compound  space group  method  result
Ga₄As₃N  #215  PET-OMat-S (machine-learned potential)  cell volume V 161.9 Å³; number of formula units Z 1
Pd5AgS  P4/mmm  HSE06  volume of the conventional unit cell (Z = 1) 108.0 Å³; volume per atom 15.43 Å³
TiInYO₅  #62  r2SCAN  unit cell volume (Z = 4) 410.9 Å³
Sc₅SeP₄  #166  PBEsol  unit cell volume (hexagonal axes, Z = 3) 552.7 Å³
Ag  #225  PET-OMat-S (machine-learned potential)  volume of the conventional unit cell (4 atoms) 71.45 Å³
Na₂GeO₃  #144  PBEsol  volume of the unit cell (18 atoms) 253.6 Å³
Cr2Ga3Si  P4/mmm  r2SCAN  unit-cell volume (6 atoms) 94.20 Å³; volume per atom 15.70 Å³
BaSbO₃  #146  r2SCAN+D4  volume of the unit cell (hexagonal axes, Z = 6) 511.0 Å³
CdLi₂I₄  #12  r2SCAN  unit cell volume 482.6 Å³; number of formula units Z 2
TlRu₂Sc₃  #123  PET-OMat-S (machine-learned potential)  volume of the conventional unit cell (6 atoms) 112.9 Å³; volume per atom 18.81 Å³
TiMn₂CoO₆  #146  HSE06  unit cell volume (hexagonal axes) 305.9 Å³; number of formula units Z 3
LiPd₂Pt  #123  WC  conventional cell volume 56.45 Å³; number of formula units Z 1; volume per atom 14.11 Å³
BiAgTe  #15  HSE06  unit cell volume (24 atoms) 735.8 Å³
Ga₂ZnIr₃  #123  PET-MAD-S 1.6 (machine-learned potential)  unit cell volume (6 atoms) 81.98 Å³; volume per atom 13.66 Å³
Ca₂C₄N₄SeS₃  #1  PBEsol  cell volume 239.5 Å³; number of formula units Z 1
UPbNa₂Te₄  #10  r2SCAN+rVV10  conventional cell volume 261.4 Å³; number of formula units Z 1